DFT results

Zn2VWO6 (P21/c, No. 14); r2SCAN+U; electron band mass 2.00 m_e
CdThI6 (P-31m, No. 162); r2SCAN+rVV10; EFG tensor eigenvalue V_zz for I 22.3 ×10²¹ V/m²; EFG asymmetry parameter η at the I site 0.92; absolute value of eQV_zz/h at the iodine nucleus 371 MHz; highest I NQR frequency 99.3 MHz
LiVO3 (P21); r2SCAN meta-GGA; high-frequency dielectric constant 3.10; lowest optical phonon frequency at Γ 67 cm^-1; highest Γ-point phonon frequency including LO–TO splitting 1026 cm^-1
PtLi7 (Fm-3m, No. 225); DFT (PBEsol); mean density of states in a window of roughly ±0.2 eV centred on E_F 0.344 states/eV per atom
TiIrGe (P63/mmc, No. 194); PET-OMAD-S (machine-learned potential); formation energy -0.70 eV per atom
BaMg2P2 (P-3m1, No. 164), La_Ba defect; r2SCAN+rVV10 with HSE06 band edges; donor level (+/0) above E_v 1.76 eV; donor ionization energy (+/0) 0.03 eV
pseudobrookite-type Sc2TiO5; r2SCAN meta-GGA; 44 component of the elastic stiffness tensor in Voigt notation 73.1 GPa; 55 component of the elastic stiffness tensor in Voigt notation 94.6 GPa; 66 component of the elastic stiffness tensor in Voigt notation 31.0 GPa
K3RhCl6 (P21/c, No. 14); r2SCAN+rVV10; bulk modulus B 24 GPa
Tb3Fe5O12 garnet; DFT (PBE); elastic stiffness c33 236 GPa; elastic stiffness c44 66.7 GPa; elastic stiffness c66 66.7 GPa
FePTe (P21/c), 57Fe Mössbauer spectrum; r2SCAN meta-GGA; Fe Mössbauer isomer shift with respect to α-iron 0.20 mm/s; Fe quadrupole splitting 0.73 mm/s; EFG tensor eigenvalue V_zz for Fe 4.02 ×10²¹ V/m²; EFG asymmetry parameter η at the Fe site 0.74
NbMoSeTe3 (P3m1), neutral Mo-on-Se antisite, 24-atom cell, from the pure elements; r2SCAN meta-GGA (remark: doubtful: it includes the strain energy of another functional's geometry); formation energy 4.58 eV
cubic Sc2O3 (Ia-3); r2SCANh; lattice parameter a 9.819 angstrom [experiment: a = 9.845 Å (cubic)]
NaYPd6O8 (Pm-3, No. 200); HSE06 with spin-orbit coupling; difference between the direct and fundamental band gaps (HSE06+SOC) 0.00 eV; SOC-induced band gap narrowing (HSE06) 0.08 eV
cubic GeTe(110) deposited on wolframite-type InNbO4(110); r2SCAN+rVV10; interface separation energy 0.75 J m-2; shortest nearest-neighbour distance across the interface 1.84 angstrom; interface dipole Δ 0.47 eV
CsYHgF6 (Imma, No. 74); r2SCAN meta-GGA; Cs 5p electron count per atom (filled states) 6.0; Cs 5p-band center vs. VBM (occupied states) -6.21 eV; Y 4d electron count per atom (filled states) 1.0; Y 4d-band center vs. VBM (occupied states) -3.21 eV; Hg 5d electron count per atom (filled states) 9.9; Hg 5d-band center vs. VBM (occupied states) -3.78 eV
AgAlTe2 (Cm); WC (remark: doubtful: it includes the strain energy of another functional's geometry); E − E(I-42d ordering) 115.6 meV per atom